First-principles data

F6LiPt [R-3, rhombohedral]
functional: r2SCAN
C_abs/V of a small sphere in water (400–700 nm): 10 μm²/μm³
C_abs/V of a small sphere in water (700–1350 nm): 0.13 μm²/μm³

GaGe2MgY [P3m1, trigonal]
functional: r2SCAN
C_abs/V of a small sphere in water (400–700 nm): 9.5 μm²/μm³
C_abs/V of a small sphere in water (700–1350 nm): 3.1 μm²/μm³

As2CaRh2 [P4/nmm, tetragonal]
functional: r2SCAN
C_abs/V of a small sphere in water (400–700 nm): 25 μm²/μm³
C_abs/V of a small sphere in water (700–1350 nm): 6.1 μm²/μm³

InPd4Zn2Zr [P4/mmm, tetragonal]
functional: r2SCAN
C_abs/V of a small sphere in water (400–700 nm): 14 μm²/μm³
C_abs/V of a small sphere in water (700–1350 nm): 8.1 μm²/μm³

Y3Cu2Zn9 [Immm]
functional: r2SCAN
C_abs/V of a small sphere in water (400–700 nm): 21 μm²/μm³
C_abs/V of a small sphere in water (700–1350 nm): 4.0 μm²/μm³

B6InLa4Ni2 [R-3m, rhombohedral]
functional: r2SCAN
C_abs/V of a small sphere in water (400–700 nm): 12 μm²/μm³
C_abs/V of a small sphere in water (700–1350 nm): 4.7 μm²/μm³

Pt4Sn5 [P63/mmc, hexagonal]
functional: r2SCAN
C_abs/V of a small sphere in water (400–700 nm): 14 μm²/μm³
C_abs/V of a small sphere in water (700–1350 nm): 5.8 μm²/μm³

AsPdS [P213, cubic]
functional: r2SCAN
C_abs/V of a small sphere in water (400–700 nm): 14 μm²/μm³
C_abs/V of a small sphere in water (700–1350 nm): 7.2 μm²/μm³

Au10CaZn2 [Fmmm, orthorhombic]
functional: r2SCAN
C_abs/V of a small sphere in water (400–700 nm): 26 μm²/μm³
C_abs/V of a small sphere in water (700–1350 nm): 2.8 μm²/μm³

La2Pt4Ge3Bi [P-4m2]
functional: r2SCAN
C_abs/V of a small sphere in water (400–700 nm): 21 μm²/μm³
C_abs/V of a small sphere in water (700–1350 nm): 6.4 μm²/μm³

BaCu2Al3 [P6/mmm]
functional: r2SCAN
C_abs/V of a small sphere in water (400–700 nm): 17 μm²/μm³
C_abs/V of a small sphere in water (700–1350 nm): 4.0 μm²/μm³

BMg2Pt5 [I4mm, tetragonal]
functional: r2SCAN
C_abs/V of a small sphere in water (400–700 nm): 17 μm²/μm³
C_abs/V of a small sphere in water (700–1350 nm): 4.6 μm²/μm³